C₁₄H₁₃NO₆Zn in P-1 by r2SCAN+rVV10 => closest H–O contact distance 0.96 Å, closest H–C contact distance 1.08 Å, closest C–O contact distance 1.24 Å, closest N–C contact distance 1.34 Å, shortest C–C bond length 1.38 Å, closest Zn–O contact distance 1.97 Å
Ra₂Mn₃Sb₂O₂ in I4/mmm by r2SCAN meta-GGA => closest Mn–O contact distance 2.20 Å, closest Mn–Sb contact distance 2.74 Å, closest Ra–O contact distance 2.84 Å
C14H12BrNO2 in Pc by r2SCAN+rVV10 => closest H–O contact distance 1.01 Å, closest C–H contact distance 1.08 Å, closest C–N contact distance 1.30 Å, closest C–O contact distance 1.34 Å, shortest C–C bond length 1.38 Å, closest C–Br contact distance 1.91 Å
Ti6ZnGa in Pm-3 by r2SCAN meta-GGA => shortest Ti–Ti bond length 2.51 Å, closest Ti–Ga contact distance 2.82 Å, closest Ti–Zn contact distance 2.82 Å
Li₂Th(AsO₄)₂ in P2₁/c by r2SCAN meta-GGA => closest As–O contact distance 1.65 Å, closest Li–O contact distance 1.87 Å, closest Th–O contact distance 2.35 Å
CoAuF₆ in P-1 by r2SCAN+U+rVV10 => closest Co–F contact distance 1.76 Å, closest Au–F contact distance 1.94 Å
LaPd2Sn in P63/mmc by r2SCAN meta-GGA => closest Pd–Sn contact distance 2.77 Å, closest La–Pd contact distance 3.05 Å
RbIrTe2 in R-3m by r2SCAN+rVV10 => closest Ir–Te contact distance 2.70 Å, closest Rb–Te contact distance 3.57 Å
Pt3Au5 in Cmmm by r2SCAN meta-GGA => shortest Pt–Pt bond length 2.82 Å, closest Pt–Au contact distance 2.84 Å, shortest Au–Au bond length 2.85 Å
Li₂Sr₃Si₂ in Pbcm by r2SCAN meta-GGA => closest Li–Si contact distance 2.72 Å, closest Sr–Si contact distance 3.15 Å
La₂Pt in C2/m by r2SCAN meta-GGA => closest La–Pt contact distance 2.95 Å
La₅SnSb₄ in I4/m by r2SCAN+rVV10 => closest La–Sb contact distance 3.24 Å, closest La–Sn contact distance 3.26 Å
Mg3Pt2Ge2 in Pbcm by r2SCAN meta-GGA => closest Pt–Ge contact distance 2.45 Å, closest Mg–Ge contact distance 2.77 Å, closest Mg–Pt contact distance 2.79 Å
ErTmF₆ in Fm-3m by r2SCAN meta-GGA => closest Tm–F contact distance 2.13 Å, closest Er–F contact distance 2.15 Å
BaSrTa2O7 in Immm by r2SCAN meta-GGA => closest Ta–O contact distance 1.86 Å, closest Sr–O contact distance 2.57 Å, closest Ba–O contact distance 2.71 Å
Ta₅S₈ in P6₃/mmc by r2SCAN meta-GGA => closest Ta–S contact distance 2.45 Å
CaTi₃O₇ in Pnma by r2SCAN meta-GGA => closest Ti–O contact distance 1.66 Å, closest Ca–O contact distance 2.27 Å
Lu₁₅ScO₂₄ in C2 by r2SCAN meta-GGA => closest Sc–O contact distance 2.12 Å, closest Lu–O contact distance 2.18 Å
Sr₃U₄N₉ in R3 by r2SCAN meta-GGA => closest U–N contact distance 2.15 Å, closest Sr–N contact distance 2.69 Å
TlSm2F7 in Cmmm by r2SCAN meta-GGA => closest Sm–F contact distance 2.24 Å, closest Tl–F contact distance 3.09 Å
V2GeN in R-3m by r2SCAN meta-GGA => closest V–N contact distance 2.03 Å, closest V–Ge contact distance 2.69 Å
Sn₂TaSe₆ in C2/m by r2SCAN+rVV10 => closest Ta–Se contact distance 2.58 Å, closest Sn–Se contact distance 2.68 Å
Tm2Pt in Pnma by r2SCAN meta-GGA => closest Tm–Pt contact distance 2.77 Å
Y₂CuZn₁₆ in R3m by r2SCAN meta-GGA => shortest Zn–Zn bond length 2.52 Å, closest Cu–Zn contact distance 2.55 Å, closest Y–Cu contact distance 3.06 Å, closest Y–Zn contact distance 3.08 Å
NiAuBi₂ in P-3m1 by r2SCAN meta-GGA => closest Ni–Au contact distance 2.73 Å, closest Ni–Bi contact distance 2.77 Å
C7H6CuN5 in P21 by r2SCAN+rVV10 => closest C–H contact distance 1.08 Å, shortest N–N bond length 1.32 Å, closest C–N contact distance 1.33 Å, shortest C–C bond length 1.39 Å, closest Cu–N contact distance 1.96 Å
C₂₂H₂₄CuN₁₄O₆ in P-1 by r2SCAN+rVV10 => closest O–H contact distance 0.97 Å, closest C–H contact distance 1.08 Å, closest C–O contact distance 1.25 Å, closest C–N contact distance 1.31 Å, closest Cu–O contact distance 1.96 Å
La₈Ru₂Ir₃ in C2/m by r2SCAN meta-GGA => closest La–Ru contact distance 2.67 Å, closest La–Ir contact distance 2.79 Å
CaY₂In₃ in P4/mmm by r2SCAN meta-GGA => closest Y–In contact distance 3.25 Å, closest Ca–In contact distance 3.29 Å
CsGdHgSe3 in Cmcm by r2SCAN+rVV10 => closest Hg–Se contact distance 2.60 Å, closest Gd–Se contact distance 2.93 Å, closest Cs–Se contact distance 3.60 Å
PaNBr in R-3m by r2SCAN+rVV10 => closest Pa–N contact distance 2.21 Å, closest Pa–Br contact distance 3.05 Å
EuCu₂Sb₂ in P4/nmm by r2SCAN meta-GGA => closest Cu–Sb contact distance 2.53 Å, closest Eu–Cu contact distance 3.39 Å